Computed values

LuCo3 (No. 166) by vdW-DF3-opt2 → energy of formation -0.23 eV/atom
Co4TeO8 (No. 2) by r²SCAN+U → magnetisation 0.077 T
HfMo2(110) on top of BiAlO3(11-20) by r²SCAN+rVV10 → shortest distance across 2.00 Å, interface dipole -0.67 eV
α-quartz silica (No. 154), Na_i–N_O center by hybrid DFT (HSE06) → binding energy (positive if they attract) (Fermi level at the valence band's top) -1.13 eV, binding energy (positive if they attract) (Fermi level at mid-gap) 1.38 eV, binding energy (positive if they attract) (between neutral defects) 5.03 eV
AlB2-type scandium diboride (No. 191), +3% axial strain in the [0001] direction by SevenNet-0 (machine-learned potential) (remark: without LO-TO splitting) → top optical phonon 602 cm-1
Th2Zn17 (No. 166) by DFT (r2SCAN) → bulk modulus 102 GPa
Y6AgSe4 (No. 63) by r²SCAN+rVV10 → field gradient Vzz (Ag) -7.60 ×10²¹ V/m², field gradient's asymmetry (Ag) 0.27
InGeF5 (No. 12) by r²SCAN+rVV10 shifted to the HSE06 gap → refractive index at long wavelengths 1.64, electronic permittivity 2.69, refractive index at 589 nm 1.67, birefringence at long wavelengths 0.050, birefringence at 589 nm 0.046, Abbe number 31
Cd2HgZnSe4 (No. 8), (001)-plane biaxial strain: +1.6%, cell clamped out of plane by hybrid DFT (HSE06) → lowest optical phonon at the zone centre (negative if imaginary) 31.31 cm⁻¹
β-Ga2O3–β-Ga1.75Al0.25O3 heterointerface, pseudomorphic on β-AlGaO3(−201) by a dielectric-dependent hybrid + spin-orbit coupling (remark: this method failed a lab check: barrier for holes) → hole barrier from the first layer into the second 0.038 eV
Ba3Sc4O9 (No. 166), La_Ba, 6c lattice site at (0, 0, 0.42) in reduced coordinates by r²SCAN with HSE06 band edges → zero phonon line (hole capture at charge 0) 4.02 eV, relaxation energy (hole capture at charge 0) 0.63 eV, mean phonon energy (hole capture at charge 0) 59 meV, lower bound on the Huang Rhys factor (hole capture at charge 0) 10.6, classical barrier to nonradiative capture (hole capture at charge 0) 4.61 eV, emission peak if radiative (hole capture at charge 0) 3.40 eV
ZnPt2In (No. 25), in the unit cell of MgPt2In by HISS → lowest optical phonon at the zone centre (negative if imaginary) 23.99 cm⁻¹